HSE06 run on tetragonal ordered ZnSn0.5Si0.5Sb2 [I-4] finished: computed band gap = 0.92 eV
PET-OMAD-S (machine-learned potential) run on tetragonal Ta8Al [I4/mmm], ε_biax = +1% in the (001) plane, all other strains zero finished: lowest optical phonon at the zone centre (negative if imaginary) = 50.59 cm⁻¹
r²SCAN run on tetragonal FeRu3Ga2 [P4/mmm] finished: resistivity times mean free path along worst axis = 16.3 ×10⁻¹⁶ Ω m²
r2SCAN+rVV10 run on monoclinic C28H18Br4CoF2N2O2 [C2] finished: nearest neighbours (H–C) = 1.08 Å, nearest neighbours (C–O) = 1.29 Å, nearest neighbours (N–C) = 1.29 Å, nearest neighbours (C–F) = 1.35 Å, nearest neighbours (C–C) = 1.37 Å, nearest neighbours (C–Br) = 1.90 Å
r²SCAN run on Ca4(CN2)N2 [Pnma] finished: electron density of states mass = 0.59 m_e, effective density of conduction states at 300 K = 1.1e+19 per cm³, distance to the next conduction band = 0.28 eV, hole mass = 4.3 m_e, hole density of states mass = 7.9 m_e, effective density of valence states at 300 K = 5.5e+20 per cm³
revPBE run on Nb2CAs MAX phase finished: longitudinal speed of sound = 6.78 km/s, transverse speed of sound = 3.90 km/s, Debye temperature = 524 K [experiment: Debye temperature = 520 K (211 MAX phase, calorimetric)]
HSE06 run on monoclinic Hf3Zr2N4 [C2/m] finished: computed band gap = 0.00 eV
GGA-PBEsol run on rhombohedral GaAlNP [R3m], +0.5% biaxial strain parallel to (0001) finished: lowest optical phonon at the zone centre (negative if imaginary) = 115.9 cm⁻¹